DFT results

formula & space group & theory & remark & result \\
\hline
V24Al7YO72 & P-1, #2 & r²SCAN & - & total magnetic moment 0.00 μB per formula unit \\
Li3AgAu2Te3 & C2/m & r²SCAN & - & magnetic moment per formula unit 0.00 μB \\
OsHBr6 & C2/m, #12 & TPSSh & - & net magnetic moment 0.00 μB/formula unit \\
Ca2Mn2N3 & C2/m & r²SCAN & - & total spin moment 0.00 μB per formula unit \\
copper(II) niobate & P-1, #2 & r²SCAN & - & total magnetic moment per formula unit 0.00 μB \\
Ga24In7ZnN32 & P-43m, #215 & r2SCANh & - & total magnetic moment 0.00 μB per formula unit \\
VCo7 & P-6m2 & r2SCAN+rVV10 & doubtful & M_tot per f.u. 8.89 μB \\
Be4In3Al5S16 & Pm & r²SCAN & - & net moment 0.00 μB/formula unit \\
MoFe3Cu3O8 & R-3m, #166 & r²SCAN & another spin order may be lower & net magnetic moment 14.29 μB per formula unit \\
In4NiSr & Cmcm, #63 & GGA-PBEsol & - & magnetic moment 0.00 μB per formula unit \\
silicon monoselenide & Pnma, #62 & r2SCAN+D4 & - & net moment per formula unit 0.00 μB \\
ScFe2CaN3 & Pmmn, #59 & r²SCAN & - & net moment 0.00 μB/formula unit \\
VAsO4F & P2_12_12_1, #19 & r2SCAN+U+rVV10 & - & magnetic moment per formula unit 1.00 μB \\
V3HfO9 & P2_1/c, #14 & r2SCAN+U & - & magnetic moment 0.00 μB/formula unit \\
CrTi2N3 & C2/m, #12 & r²SCAN & other calculations of this phase find no net moment & net magnetic moment 1.47 μB per formula unit \\
L12 Co3Ta & - & r²SCAN & - & magnetic moment 1.82 μB per formula unit \\